r2SCAN meta-GGA gives a (111) slab of SrLaPd<sub>4</sub> [No. 216] (outermost layer Sr, subsurface 3 Pd and, on the other side, outermost layer Pd, subsurface La) a mean surface energy of 1.11 J/m² and a mean tensile surface stress averaged over directions of 2.8 N/m.

r2SCAN meta-GGA gives a (110) slab of Rh<sub>8</sub>Zn<sub>5</sub>B<sub>4</sub> [No. 65] (outermost layer Zn, subsurface B and, on the other side, outermost layer Rh, subsurface Zn) a mean surface energy of 1.87 J/m² and a mean tensile surface stress averaged over directions of 1.2 N/m.

r2SCAN meta-GGA gives a (01-12) slab of ordered Sr<sub>0.25</sub>Ca<sub>0.75</sub>Mg<sub>2</sub> [No. 160] (outermost layer 6 Mg, subsurface SrCa and, on the other side, outermost layer 2 Ca, subsurface 2 Mg) a mean surface energy of 0.74 J/m² and a mean tensile surface stress averaged over directions of 0.2 N/m.

r2SCAN+U gives a (20-1) slab of Sr<sub>2</sub>FeRuO<sub>6</sub> [No. 12] (outermost layer half a layer of Fe, subsurface SrO<sub>2</sub> and, on the other side, outermost layer half a layer of Fe, subsurface O) a mean surface energy of 1.46 J/m², a filled surface states above valence top of 0.55 eV and a mean tensile surface stress averaged over directions of -1.1 N/m.

r2SCAN meta-GGA gives a (100) slab of Mg<sub>2</sub>TiRh<sub>5</sub>B<sub>2</sub> [No. 127] (outermost layer Mg, subsurface Rh and, on the other side, outermost layer B, subsurface Rh) a mean surface energy of 2.14 J/m² and a mean tensile surface stress averaged over directions of 0.9 N/m.

r2SCAN meta-GGA gives a (110) slab of AgZn<sub>2</sub>AlS<sub>4</sub> [No. 121] (outermost layer AgAlS<sub>2</sub>, subsurface S and, on the other side, outermost layer S, subsurface 2 Zn) a mean surface energy of 0.55 J/m² and a mean tensile surface stress averaged over directions of 0.4 N/m.

r2SCAN meta-GGA predicts that a (101) slab of BaRhN [No. 131] (outermost layer Ba, subsurface RhN<sub>2</sub> and, on the other side, outermost layer Rh, subsurface Ba) has a mean surface energy of 0.99 J/m² and a mean tensile surface stress averaged over directions of 0.9 N/m.

r2SCAN meta-GGA gives the (110) surface of Nb4Co4Si7 [I4/mmm] (ending in 2 Si over Si and, on the other side, ending in 2 Si over Nb) a mean surface energy of 2.44 J/m² and a mean tensile surface stress averaged over directions of 1.6 N/m.

r2SCAN meta-GGA gives a (331) slab of CuFeCr<sub>4</sub>S<sub>8</sub> [No. 216] (outermost layer Cr (out of 3 Cr), subsurface half a layer of S, Cu, half a layer of S and 2 S and, on the other side, outermost layer half a layer of S, subsurface Cr, Fe, half a layer of S, 2 S, 2 Cr (out of 3 Cr) and 2 S) a mean surface energy of 0.98 J/m² and a mean tensile surface stress averaged over directions of 0.0 N/m.

r2SCAN meta-GGA gives the (111) surface of Mg4Ir7As6 [Im-3m] (ending in 3 As over Mg4Ir6 and, on the other side, ending in Ir over 3 As) a mean surface energy of 1.09 J/m² and a mean tensile surface stress averaged over directions of 1.7 N/m.

r2SCAN meta-GGA gives a (110) slab of Sc<sub>6</sub>Ru<sub>7</sub>Al<sub>16</sub> [No. 225] (outermost layer 2 Al, subsurface 2 Sc and, on the other side, outermost layer Sc<sub>2</sub>Ru<sub>3</sub>Al<sub>8</sub>, subsurface 2 Al) a mean surface energy of 1.80 J/m² and a mean tensile surface stress averaged over directions of 1.4 N/m.

r2SCAN meta-GGA gives the (001) surface of SnHgCu2SeS3 [Cm, No. 8] (a half layer of Cu termination above 2 S and, on the other side, a half layer of Cu termination above SeS) a mean surface energy of 0.32 J/m² and a mean tensile surface stress averaged over directions of -0.1 N/m.